{"formula": "Ga3CuIr", "sg": "C2/m, No. 12", "xc": "r²SCAN", "44 component of the elastic stiffness tensor in Voigt notation [GPa]": 36.0, "55 component of the elastic stiffness tensor in Voigt notation [GPa]": 61.8, "66 component of the elastic stiffness tensor in Voigt notation [GPa]": 55.8, "15 component of the elastic stiffness tensor in Voigt notation [GPa]": 27.8, "25 component of the elastic stiffness tensor in Voigt notation [GPa]": 1.2, "35 component of the elastic stiffness tensor in Voigt notation [GPa]": 13.4}